We ran r²SCAN+U on rubidium cerium copper fluoride (RbCeCu2F8) [No. 97] and found that its net magnetization is 0.08 μB per atom.
When the Sc-Mg-Ru compound Sc3MgRu4 [No. 166] is calculated with r2SCAN, the unscreened Drude ħω_p is 4.48 eV, the minimum unscreened plasma energy over polarizations is 4.30 eV, the position of the lowest plasmon resonance is 10.65 eV, the Q_LSP (−ε′/ε″) at 633 nm is 1.0, the solar absorptance of an opaque sample is 33 % and the fraction of daylight transmitted by a 10-nm-thick film is 53 %.
When rubidium platinum sulfide (RbPt2S3) [No. 166] (at 600 K) is calculated with r2SCAN, the phonon frequency below which 50% of the heat is carried for a grain size of 100 nm is 69 1/cm and the phonon frequency below which 90% of the heat is carried for a grain size of 100 nm is 172 1/cm.
When zirconium monosulfide (ZrS) [No. 129] (at 600 K) is calculated with r2SCAN, the frequency ω at which the normalized cumulative κ_L reaches 50% is 94 1/cm and the frequency ω at which the normalized cumulative κ_L reaches 90% is 247 1/cm.
When Cd3Zn3SeTe5 [P3m1] (+1% uniaxial strain along [0001]) is calculated with PET-MAD-S 1.6+D3(BJ) (machine-learned potential), the minimum optical phonon frequency ω_min at the Γ point (imaginary modes negative) is 20.69 1/cm.
When CuCd2(AsO4)2 [No. 2] is calculated with r2SCAN, the spacing between the uppermost valence band and the next one of like spin is 0.53 eV.
When In2S2Se [R-3m] is calculated with r²SCAN+D4, the atomic volume is 23.5 A^3/atom.
We ran r2SCAN on CaIrPtGa2 [P4/nmm] and found that its number of 4p electrons per gallium atom in filled states is 2.3 and its band center ε_4p − E_F of occupied Ga states is -3.49 eV.
When Cu5In [P-62m] is calculated with HSE06, the atomic volume is 13.5 A^3/atom.
We ran r²SCAN + spin-orbit coupling on the V-Cr-Pt compound VCr2Pt8 [No. 71] and found that its MAE density is 3.62 MJ/m³ and its E_MCA is 1.9 meV per magnetic atom.
We ran PET-OMat-S (machine-learned potential) on CsPbSb [R3m] and found that its minimum optical phonon frequency ω_min at the Γ point (imaginary modes negative) is 46.00 1/cm, its orientation-averaged phonon thermal conductivity at room temperature is 0.674 W/m·K, its lattice thermal conductivity κ_⊥ (normal to c) at room temperature is 0.699 W/m·K, its phonon thermal conductivity along the c-axis at room temperature is 0.624 W/m·K and its direction-averaged lattice contribution to the thermal conductivity at room temperature with every element isotopically pure is 0.675 W/m·K.
We ran r2SCAN on Ba3CaIr2O9 [P-3m1] and found that its DOS(E_F) (with SOC) is 0.21 per eV per atom.
When the Os-Ir compound OsIr7 [No. 225] is calculated with PBEsol+SOC, the density of states within about 0.2 eV of the Fermi energy is 0.890 states/eV per atom.
We ran PBEsol on zirconium manganese antimonide (ZrMnSb) [No. 129] and found that its heat of formation is -0.42 eV per atom.
When the point defect O(i) in lutetium pyrogermanate (Lu2Ge2O7) [No. 2] (in the growth that favours it most) is calculated with r²SCAN with HSE06 band edges (remark: further charges may be stable), the defect formation energy at the valence band maximum (q = 0) is 2.01 eV, the defect formation energy at the valence band maximum (q = -1) is 3.71 eV and the defect formation energy at the valence band maximum (q = -2) is 5.61 eV.
We ran N12 on scandium vanadium carbide (Sc2VC2) [No. 15] and found that its heat of formation is -0.46 eV per atom.